Calculated properties

| crystal | symmetry | functional | a-axis resistivity at 300 K [μΩ·cm] | c-axis resistivity at 300 K [μΩ·cm] |
|---|---|---|---|---|
| Pt5InSi | P4/mmm | DFT (r2SCAN) | 14 | 19 |
| Ti3O2 | R-3c | DFT (r2SCAN) | 77 | 60 |
| SrY2Se3 | P-3m1 | DFT (r2SCAN) | 56 | 210 |
| Ti5Ge3N | P63/mcm | DFT (r2SCAN) | 85 | 44 |